Calculated properties

With r2SCAN+U, we obtain for LiCoMnO4 (space group Imma) (element: Li) a mean voltage of taking out all its Li of 5.10 V.